First-principles data

calcium copper magnesium oxide (CaCuMg6O8) in No. 123 was studied in r2SCAN+U, where its g(E_F) equals 0.040 per eV per atom.
intermetallic CuPbBi in No. 216 (under 3 GPa) was studied in CHGNet 0.3.0 (machine-learned potential), where its lowest zone-centre optic mode frequency (negative when imaginary) equals 49.93 1/cm.